Computed values

half-Heusler TaCoSn (F-43m) | DFT-PBE | magnetic moment 0.00 μB per formula unit
Hf4FeN2 (Cmcm) | DFT-r2SCAN (remark: the magnetic order is undecided) | magnetic moment 0.00 μB per formula unit
Sr₂CoTcO₆ (strontium cobalt technetium oxide) (No. 87) | HISS (remark: not the ground state) | magnetic moment 2.0 μB per formula unit
intermetallic LaZrPd₆ (No. 123) | DFT-r2SCAN | magnetic moment 0.00 μB per formula unit
intermetallic SrMg₅Hg₂ (No. 71) | DFT-r2SCAN | magnetic moment 0.00 μB per formula unit
Fe3CoSn8 (P422) | DFT-r2SCAN (remark: another spin order may be lower) | magnetic moment 0.53 μB per formula unit
intermetallic ScNiAl₄ (No. 63) | DFT-PBE | magnetic moment 0.00 μB per formula unit
sodium carbide (Na₂C₂) (No. 136) | DFT-r2SCAN | magnetic moment 0.00 μB per formula unit
MnVCo4Sn6 (Immm) | DFT-PBEsol (remark: another spin order may be lower) | magnetic moment 5.42 μB per formula unit
CoSn₂F₆·6H₂O (No. 2) | r2SCAN+U+rVV10 | magnetic moment 3.00 μB per formula unit
half-Heusler MnPdSb | DFT-r2SCAN | magnetic moment 4.1 μB per formula unit
germanium diarsenide (GeAs₂) (No. 26) | DFT-r2SCAN | magnetic moment 0.00 μB per formula unit